DFT results

Calculations on Mg1 Pb4 S2 Se3 (No. 160) with DFT-PBEsol yield a me* of 0.56 m_0.